AuLaO2 (space group Immm, #71) | HSE06 | ion-clamped dielectric constant 4.86 | refraction index 2.20 | optical birefringence 0.304 | electronic zero-frequency reflectivity R(0) 0.141 | optical polarizability 10.1 Å³ per formula unit
Cr2Nb2C3 (space group C2/m, #12) | PBEsol | theoretical band gap 0.00 eV
UPdSb2 (space group P4/nmm) | r2SCAN | nearest-neighbour Pd–Sb distance 2.74 Å | shortest Sb–Sb distance 3.11 Å | nearest-neighbour U–Sb distance 3.21 Å
MoAlZn2Mg12Te16 (space group I-42m, #121) | r2SCAN+rVV10 (remark: the magnetic order is undecided) | largest atom-resolved magnetic moment 3.32 μB | μ0M 0.06 T | energy change from FM to the most stable non-FM ordering -1 meV per magnetic atom
IrAg2KBr8 (space group P-1, #2) | r2SCAN+rVV10 | min. interlayer contact length 3.41 Å
BaAg2In5 (space group Immm), (100) surface, ending in BaAg2In5 over BaAg2In5 | r2SCAN | mean of the two principal surface stresses (tension positive) 1.5 N/m
TaNiAs2 (space group Pnma) | r2SCAN | unscreened free-electron (Drude) plasma energy 2.77 eV | minimum unscreened plasma energy over polarizations 2.27 eV | energy of the lowest plasmon mode 20.92 eV | solar-weighted absorptance of an optically thick sample 47 % | visible light transmittance of a 10 nm film 27 % | spectral extent of optical hyperbolicity 0.00 eV
SnAuEu (space group Imm2, #44) | r2SCAN | europium 5d density of states at the Fermi energy per eV per europium atom 0.33 | europium 4f density of states at the Fermi energy per eV per europium atom 0.66 | gold 5d density of states at the Fermi energy per eV per gold atom 0.065 | tin 5s density of states at the Fermi energy per eV per tin atom 0.021 | tin 5p density of states at the Fermi energy per eV per tin atom 0.34
IrPdSrO6 (space group P-31c, #163) | r2SCAN+SOC | orbital magnetic moment of palladium with spins along c 0.010 μB | Pd orbital moment for magnetization along [1 −1 0] 0.010 μB
Fe2Ba2CuN3 (space group C2/c, #15) | HSE06 | net magnetization 0.00 μB/atom
In1.25Sc0.75O3 (space group Ia-3), random alloy | r2SCAN | average first-neighbour In–O interatomic distance 2.18 Å | average first-neighbour Sc–O interatomic distance 2.13 Å
AuSb2 (space group Pa-3) | r2SCAN (remark: without LO-TO splitting) | top zone-centre optical mode 159 cm^-1
Tl3AsS3 (space group R3m, #160) | r2SCAN and r2SCAN+rVV10 (remark: signs depend on the cell's orientation) | electronic EO coefficient r51^el 1.40 pm/V | electronic EO coefficient r13^el 1.22 pm/V | electronic EO coefficient r33^el -0.58 pm/V | electronic EO coefficient r22^el 0.50 pm/V
PbLiP3O9 (space group P-1, #2) | r2SCAN | rms displacement of P along the a axis at 298 K 0.077 Å | RMS atomic displacement (P, b axis, 298 K) 0.092 Å | u_rms,∥c(P, 298 K) 0.090 Å | rms displacement of O along the a axis at 298 K 0.109 Å | RMS atomic displacement (O, b axis, 298 K) 0.122 Å | u_rms,∥c(O, 298 K) 0.116 Å
V4Ge2N (space group Pbam, #55) | r2SCAN | DOS at EF 0.49 per eV per atom
Zr2NbZn (space group P4/mmm) | r2SCAN | Zr 4d electron count per atom (filled states) 3.3 | normalized first moment of the occupied Zr 4d projected density of states about EF -1.41 eV | Nb 4d electron count per atom (filled states) 4.4 | normalized first moment of the occupied Nb 4d projected density of states about EF -1.26 eV | Zn 3d electron count per atom (filled states) 9.9 | normalized first moment of the occupied Zn 3d projected density of states about EF -7.15 eV
Y3Ni4B4N3 (space group I4/mmm) | r2SCAN | compression modulus 199 GPa
PuGeI6 (space group C2/m, #12) | r2SCAN+rVV10 | ΔE_hull 92 meV/atom | cohesive energy 2.83 eV per atom | calculated density 5.57 g/cm^3 | ΔEf with SOC -0.767 eV per atom
ScPd8Sb2 (space group Immm) | r2SCAN | DOS at EF with SOC 0.33 per eV per atom
TaLiO2 (space group P6_3/mmc, #194), F replacing O | r2SCAN with HSE06 band edges (remark: further charges may be stable) | unpaired electron count at charge +1 0.00 | unpaired electron count at charge 0 1 | unpaired electron count at charge -1 0.00
ZnCoSrP (space group P4/nmm, #129) | r2SCAN+rVV10 | ε2^inter(3 eV) 4.8 | ε2^inter(5 eV) 5.2
cubic NaCl (110)/cubic Ge (110), fit 4 | r2SCAN+rVV10 | work of separation W_sep 0.594 J/m² | shortest distance across the interface 2.65 Å | interface dipole -1.34 eV
CoKO2 (space group P4/nmm, #129), ε_biax = +2% in the (001) plane | r2SCAN+rVV10 (remark: not the ground state) | maximum site-projected spin moment 2.794 μB | strain energy 6.907 meV/atom | average in-plane stress (tensile positive) 3.845 GPa
ZnBiRbS3 (space group P2_1/m, #11) | r2SCAN+rVV10 | ΔEf -0.91 eV per atom